Computed values

* Ru$_{2}$NiGe$_{2}$ (space group I4mm): DFT (LDA) (remark: doubtful: it includes the strain energy of another functional's geometry) energy of formation -0.10 eV/atom
* Ti$_{6}$Mn$_{3}$TlIn$_{2}$ (space group Cmmm): rSCAN (remark: doubtful: it includes the strain energy of another functional's geometry) energy of formation -0.15 eV/atom
* In$_{6}$Ag$_{2}$Ga (space group P-3m1): DFT-r2SCAN energy of formation 0.04 eV/atom
* MgCa$_{3}$O$_{4}$ (space group P-43m): DFT-PBEsol energy of formation -2.73 eV/atom
* Hf5Ir6Zn (space group Immm): DFT-r2SCAN energy of formation -0.92 eV/atom
* TlZnVF6 (space group Imma): r2SCAN+U energy of formation -2.74 eV/atom
* MgTi2Sn (space group P4/mmm): DFT-r2SCAN energy of formation -0.21 eV/atom
* Hg$_{2}$SiOF$_{6}$ (space group Fd-3m): DFT-r2SCAN energy of formation -2.30 eV/atom